Computed values

FrKAgAuTe2 in P3m1 (1 + 1 superlattice) was studied in PET-MAD-S 1.6 (machine-learned potential), where its θ_D from elastic constants equals 120.2 K.
Ti2TaAl3 in Pmmm was studied in HSE12s, where its θ_D from elastic constants equals 499.3 K.
Within GGA-PBEsol, Ta5NbC6 in P-62m is found to have a θ_D from elastic constants of 379.9 K.
RbKMgCl4 in I4mm was studied in GGA-PBEsol, where its θ_D from elastic constants equals 231.5 K.
Within GGA-PBEsol, BaTiS4 in C2/c is found to have a θ_D from elastic constants of 219.9 K.
Within GGA-PBEsol, Ga2Si2S5O in Cm is found to have a θ_D from elastic constants of 428.4 K.
Sc2AsSe in P4/mmm was studied in DFT-LDA, where its θ_D from elastic constants equals 425.0 K.
Within GGA-PBEsol, CuAl3Sb2Te2 in P-4m2 is found to have a θ_D from elastic constants of 259.7 K.
HfZr2Ru4Ge2Si2 in Immm (on the lattice of HfZr2Ni4Ge2Si2) was studied in r²SCAN, where its θ_D from elastic constants equals 377.1 K.
Hf4Os2Al3In3 in P-3m1 (2 + 2 superlattice) was studied in GGA-PBEsol, where its θ_D from elastic constants equals 334.4 K.
ZrMoSi in P-62m was studied in PET-OMat-S (machine-learned potential), where its θ_D from elastic constants equals 452.0 K.